DFT results

## NaFeSn$_2$O$_6$ (sodium iron tin oxide) (space group C2/c, monoclinic), -1.6% (001) biaxial strain
r²SCAN results
remark: not the ground state
hole eff. mass (directional harmonic avg.): 2.145 m₀
maximum atom-resolved spin moment: 4.119 μB
E$_{strain}$: 2.313 meV atom⁻¹
half-trace of the in-plane stress tensor (compression negative): -1.549 GPa